First-principles data

When cubic LiCu3TiS4 (P-43m) is calculated with B3LYP, the unit cell volume (Z = 1) is 176.8 Å³.